First-principles data

We ran DFT (r2SCAN) on Zn3GeO5 (No. 31) and found that its average volume per atom is 12.8 Å³ per atom.